Formula & Symmetry & measured & Theory & Result \\
\hline
maricite sodium iron phosphate & - & refractive index = 1.695 (maricite, at 589 nm) & r²SCAN+U shifted to the HSE06 gap & real part of the refractive index for E ∥ a at 589 nm 1.70; real part of the refractive index for E ∥ b at 589 nm 1.71; index of refraction along c at a wavelength of 589 nm 1.71 \\
O8 Ru1 Sr4 Ti1 & Cmmm & - & r²SCAN shifted to the HSE06 gap & real part of the refractive index for E ∥ a at 589 nm 2.21; real part of the refractive index for E ∥ b at 589 nm 2.24; index of refraction along c at a wavelength of 589 nm 2.21 \\
Br6 Cd1 Cs1 Y1 & P312 & - & r²SCAN+rVV10 shifted to the HSE06 gap & n$_{o}$(589 nm) 1.80; index of refraction along c at a wavelength of 589 nm 1.78 \\
nickel antimonate & P321 & - & r²SCAN+U shifted to the HSE06 gap & n$_{o}$(589 nm) 2.17; index of refraction along c at a wavelength of 589 nm 2.12 \\
gallium arsenate & I4$_{1}$md & - & r²SCAN shifted to the HSE06 gap & n$_{o}$(589 nm) 2.03; index of refraction along c at a wavelength of 589 nm 2.07 \\
Ce2 N2 Te1 & I4/mmm & - & r²SCAN shifted to the HSE06 gap + SOC & n$_{o}$(589 nm) 4.06; index of refraction along c at a wavelength of 589 nm 4.09 \\
Ag1 Te2 Y1 & R$\bar{3}$m & - & r²SCAN shifted to the HSE06 gap + SOC & n$_{o}$(589 nm) 2.83; index of refraction along c at a wavelength of 589 nm 3.09 \\
15R-barium manganite & R$\bar{3}$m & - & r²SCAN+U shifted to the HSE06 gap & n$_{o}$(589 nm) 2.25; index of refraction along c at a wavelength of 589 nm 2.46 \\